| Compound | Symmetry | Functional | Remark | Result |
|---|---|---|---|---|
| MoPAs | Cmc21 | DFT (PBE) | - | unit cell volume 191.7 Å³; number of atoms in the cell 12 |
| Zr4NiCo | I422 | MACE-MPA-0 (machine-learned potential) | - | volume of the unit cell 222.7 Å³; number of atoms in the cell 12; volume per atom 18.56 Å³ |
| willemite-II Si3N4 | - | PET-OMAD-S+D3(BJ) (machine-learned potential) | - | cell volume V 265.5 Å³; number of formula units Z 4; volume per atom 9.482 Å³ |
| La6N4TeS | C2/m | DFT (PBEsol) | - | unit cell volume 506.5 Å³; number of formula units Z 2 |
| ytterbium scandium antimonide YbScSb4 | Amm2 | DFT (PBE) | - | cell volume V (12 atoms) 306.2 Å³; volume per atom 25.51 Å³ |
| indium gallium aluminum nitride InGaAl2N4 | Cm | MACE-MPA-0 (machine-learned potential) | - | unit cell volume 194.7 Å³; number of formula units Z 2 |
| silver manganese thorium fluoride Ag8Mn7ThF48 | P-1 | HSE06 hybrid DFT | - | unit cell volume (64 atoms) 920.3 Å³; volume per atom 14.38 Å³ |
| NaNCO | R3m | DFT-LDA | - | cell volume V (hexagonal axes, 12 atoms) 154.6 Å³ |
| strontium manganese germanide SrMnGe | P4/nmm | r2SCAN meta-GGA | - | unit cell volume 144.6 Å³; number of formula units Z 2 |
| cesium silver iodide Cs3Ag2I | P4/mmm | DFT-LDA | doubtful: it relaxed to a cell whose proportions differ from the given one's by over 8% | volume of the unit cell 229.0 Å³; number of atoms in the cell 6 |
| chalcopyrite CdSnSb2 | - | r²SCAN+rVV10 | - | unit-cell volume 550.4 Å³; number of atoms in the cell 16 |
| intermetallic MgSn2 | C2/m | r²SCAN+D3(BJ)-ATM | - | unit-cell volume 148.4 Å³; number of formula units Z 2 |
| magnesium cadmium selenide Mg2Cd3Se5 | Cm | DFT (PBEsol) | - | volume of the conventional unit cell (20 atoms) 546.1 Å³ |
| CdSiPAs | I212121 | MACE-MPA-0 (machine-learned potential) | - | unit cell volume 371.3 Å³; number of formula units Z 4; volume per atom 23.21 Å³ |
| LaGe2Al2 | I4/mmm | PET-MAD-S 1.6 (machine-learned potential) | - | conventional cell volume 204.7 Å³; number of formula units Z 2 |
| intermetallic Ti3Zn5 | P4/mmm | PET-OMat-S (machine-learned potential) | - | unit cell volume (Z = 1) 122.6 Å³; volume per atom 15.32 Å³ |
| titanium arsenide TiAs | Fm-3m | r2SCAN meta-GGA | - | unit cell volume 138.5 Å³; number of formula units Z 4 |
| Ag15CuGa8B8O32 | C2 | r²SCANh | - | volume of the unit cell (128 atoms) 1420 Å³ |
| intermetallic Mo4RhPt2Ni | Amm2 | MACE-MPA-0 (machine-learned potential) | - | unit cell volume 235.1 Å³; number of formula units Z 2 |
| lead mercury telluride PbHg3Te4 | I-42m | r²SCAN+rVV10 | - | unit cell volume (16 atoms) 603.5 Å³ |
| Heusler VCo2Al | - | r2SCAN meta-GGA | - | conventional cell volume 187.1 Å³; number of atoms in the cell 16; volume per atom 11.70 Å³ |
| hafnium titanium antimonide HfTiSb | P4/nmm | r²SCAN+D3(BJ)-ATM | - | unit-cell volume (6 atoms) 119.1 Å³ |
| intermetallic Pm3Ag2 | P4/mmm | r2SCAN meta-GGA | - | cell volume (Z = 2) 273.9 Å³ |
| Au2CdSnS3Se | Cm | PET-MAD-S 1.6 (machine-learned potential) | - | cell volume V (Z = 2) 396.0 Å³ |
| potassium lithium manganese hydride K2LiMnH6 | P-3m1 | DFT-LDA | - | unit-cell volume (10 atoms) 123.9 Å³ |
| (SF3)(BF4) | Cc | HSE06+D3 | - | unit cell volume (36 atoms) 540.0 Å³; volume per atom 15.00 Å³ |
| C24H26Br2Si2 | P-1 | r²SCAN+rVV10 | - | unit cell volume 593.5 Å³; number of atoms in the cell 54 |
| niobium vanadium nitride NbVN2 | Pmm2 | r2SCAN meta-GGA | - | volume of the unit cell 38.98 Å³; number of formula units Z 1; volume per atom 9.746 Å³ |
| Hg2SSe | R-3m | SevenNet-0 (machine-learned potential) | - | unit cell volume (hexagonal axes) 279.6 Å³; number of formula units Z 3; volume per atom 23.30 Å³ |
| zinc-blende GeSi | F-43m | r2SCAN meta-GGA | - | cell volume V 170.5 Å³; number of atoms in the cell 8 |
| Pb4SSe2Te | Cm | DFT (PBEsol) | - | volume of the conventional unit cell 461.6 Å³; number of atoms in the cell 16 |
| CsRbO2 | Pmmn | DFT (PBEsol) | - | cell volume 564.3 Å³; number of atoms in the cell 24 |